DFT results

With r2SCAN meta-GGA, we obtain for LaAl4Am3O12 in C2 a formation energy of -3.37 eV per atom. Calculations on Fm-3m Cu(100) on R-3c Ba3W2O9(01-12) with r2SCAN+rVV10 (remark: this method failed a lab check: work of separation) yield a work of separation of 0.642 J m⁻². With vdW-DF2, we obtain for MoRu5 in Cmmm (at 6 gigapascals) a V/N of 14.9 Å³/atom. Calculations on Ca11Al14O32 in C2 with r2SCAN meta-GGA yield an electron Fröhlich coupling constant of 2.49, an E_b (electron polaron) of 172 meV, an effective mass of the electron polaron of 0.90 m0 and a mean longitudinal optical phonon energy of 67 meV. Calculations on NiV2Se4 in P-3m1 with r2SCAN+rVV10 yield a shear elastic modulus of 24.6 GPa, a Young's modulus E of 63.1 GPa, a lateral contraction ratio ν of 0.28, a calculated density of 5.96 g/cm3, a hydrostatic bulk modulus of 45.7 GPa and an elastic anisotropy (universal index) of 0.36. With r2SCAN meta-GGA, we obtain for BaAuGa11 in C2/m a volume-normalised absorption cross-section of a small spherical particle in water over 400–700 nm of 6.1 μm²/μm³ and a volume-normalised absorption cross-section of a small spherical particle in water over 700–1350 nm of 1.7 μm²/μm³. With r2SCAN meta-GGA, we obtain for KIrZnH6 in P312 a m*_DOS (electrons) of 1.3 m0, an electron effective density of states (Nc) at 300 K of 3.9e+19 per cm³, a splitting between the lowest and second-lowest conduction bands of 1.81 eV, a hole mass of 1.4 m0, a hole density-of-states effective mass of 2.2 m0 and a hole effective density of states (Nv) at 300 K of 8e+19 per cm³. Calculations on KNpPuCl6 in P-31c with r2SCAN+rVV10 yield a nearest-neighbour bond length d(Np–Cl) of 2.77 Å, a nearest-neighbour bond length d(Pu–Cl) of 2.82 Å and a nearest-neighbour bond length d(K–Cl) of 3.10 Å. Calculations on the (010) surface of MgPtPd4 in Cmmm (5.8 Å film) with r2SCAN meta-GGA yield a surface energy of 1.67 J m⁻². With r2SCAN meta-GGA, we obtain for KAg2CuSe2 in C2/m an average net Bader charge per K atom of 0.82 e, an average net Bader charge per Ag atom of 0.21 e, an average net Bader charge per Cu atom of 0.35 e and an average net Bader charge per Se atom of -0.79 e. Calculations on a N atom occupying an O lattice site (N(O)) in Bi3InMo2O12 in C2/c (Wyckoff position 8f (0.09, 0.48, 0.09), at the chemical potential limit most favorable to the defect) with r2SCAN with HSE06 band edges yield a formation energy with the Fermi level at midgap of 2.70 eV. Calculations on NiPt in I4_1/amd with r2SCAN meta-GGA yield a bare intraband plasma frequency ħω_p of 5.76 eV, a lowest bare plasma energy over all polarisations of 5.68 eV, a localized surface plasmon resonance quality factor −ε_1/ε_2 at 633 nm of 0.72, a solar-weighted absorptance of an optically thick sample of 27 %, a T_lum (film thickness 10 nm) of 19 % and a spectral width of the indefinite-permittivity range of 0.00 eV. With r2SCAN meta-GGA, we obtain for the (100) surface plane of ScNb4C4 in I4/m a WF of 3.26 eV. Calculations on Y2ScAlO6 in P2_1/c (at 600 kelvin) with r2SCAN meta-GGA yield a lattice thermal conductivity along the a axis of 3.6 W/m-K, a lattice thermal conductivity κ_l in the b direction of 3.3 W/m-K and a lattice thermal conductivity along the c axis of 3.6 W/m-K. Calculations on MgMn2Zn3S2Se4 in Cm (at the lattice parameters of MgZn3Cd2S2Se4) with r2SCAN meta-GGA yield a CBM effective mass of 0.15 m0. With r2SCAN meta-GGA, we obtain for MgNiZn4 in Pmma a wavelength of the dip in reflectivity of 630 nm and a dip reflectance of 59 %. With r2SCAN+U, we obtain for ZnFeGaO4 in Imma (at 300 kelvin) an ω at 50% κ_ph accumulation of 67 1/cm and an ω at 90% κ_ph accumulation of 152 1/cm. Calculations on InRh4Te8 in F-43m with r2SCAN+rVV10 yield a calculated band gap with SOC of 0.00 eV. With GGA-PBEsol, we obtain for SiGe3 in R3m ((0001) plane strained biaxially by +3%, remaining dimensions unchanged) an energy relative to the unstrained structure of 21.87 meV atom⁻¹ and an average in-plane normal stress (+ tensile, − compressive) of 4.914 GPa. Calculations on Mg5ZnN4 in Pmmn (at 600 K) with r2SCAN meta-GGA yield a third-order anharmonic force in classically sampled thermal configurations as a percent of the harmonic force of 23, a percent of heat-carrying phonon scattering due to four-phonon processes of 12 and a percentage contribution of tunneling to thermal conductivity of 24. Calculations on NbRhCoGa in I-4m2 with AM05 yield a near-Fermi-level density of states (DOS, window half-width ≈ 0.4 eV) of 0.624 states/eV per atom. Calculations on Sr5Au2Bi5 in C2/m with r2SCAN+rVV10 yield a density of states at the Fermi level with spin-orbit coupling of 0.39 per eV per atom. With r2SCAN meta-GGA, we obtain for ZrNbCr4 in F-43m an avg. Bader vol. (Zr) of 13.4 Å^3, an avg. Bader vol. (Nb) of 15.8 Å^3 and an avg. Bader vol. (Cr) of 14.2 Å^3. With r2SCAN meta-GGA, we obtain for Ba5Ga5Ge in P-6m2 a density of electronic states at ε_F of 0.44 per eV per atom. Calculations on an O interstitial (O(i)) in Bi2Te2O5(TeO3)2 in P2_1/c with HSE06 hybrid DFT (remark: further charges may be stable) yield a (0/2−) level relative to the valence band maximum of 1.73 eV and a (0/2−) level's depth below the conduction band minimum of 2.33 eV. With r2SCAN with HSE06 band edges, we obtain for a La atom occupying a Hg lattice site (La(Hg)) in MgHgZn2S4 in I-42m (under the most favorable growth conditions for the defect) (remark: further charges may be stable) a formation energy with the Fermi level at midgap of 1.59 eV. With r2SCAN meta-GGA, we obtain for the (100) surface of La6Mg23Sb in Fm-3m (ending in 4 Mg over La) a WF of 3.49 eV. Calculations on LiAlS2 in R-3m with r2SCAN+D4 (remark: doubtful) yield an orientationally averaged effective hole mass (harmonic average) of 0.804 m0. Calculations on NiRhAsO6 in P-31c with HSE06 hybrid DFT yield a highest Ni on-site moment magnitude within atom-centered spheres of 1.71 Bohr magnetons, a highest Rh on-site moment magnitude within atom-centered spheres of 0.68 Bohr magnetons and a highest O on-site moment magnitude within atom-centered spheres of 0.15 Bohr magnetons. With r2SCAN meta-GGA, we obtain for RbSr(BH4)3 in Pna2_1 an energy offset between the first and second valence bands of 0.00 eV. With r2SCAN+U, we obtain for MgMnV4O12 in C2 a saturation magnetic polarisation J_s of 0.24 T. With r2SCAN meta-GGA, we obtain for BaAu in Pnma a 1D u_rms(Ba) at 298 K of 0.127 Å and a 1D u_rms(Au) at 298 K of 0.140 Å.